## wurtzite-derived zinc antimony nitride
hybrid DFT (HSE06) results
total spin moment per formula unit: 0.00 μB

## monoclinic CaNi₂F₆ (space group #12)
DFT (PBEsol) results
remark: another spin order may be lower
total spin moment per formula unit: 4.00 μB